First-principles data

According to r2SCAN meta-GGA, CrFrN2 (space group Fd-3m) has a magnetisation of 0.17 T and a spin polarisation at Fermi level of 97 %. At the r2SCAN with HSE06 band edges level, a P vacancy defect (Vac_P) in RuPSe (space group P2_1/c) (under the most favorable growth conditions for the defect) (remark: further charges may be stable) shows a formation energy with Fermi level in mid gap of 2.18 eV. According to r2SCAN meta-GGA, YMgZnIn (space group F-43m) has an interband ε2 (3 eV) of 17 and an interband ε2 (5 eV) of 4.0. At the r2SCAN+D3(BJ)-ATM level, Cd2Th(11-20) surface (space group P6/mmm) (10.0 Å thick) shows a surface energy of 1.15 J/m².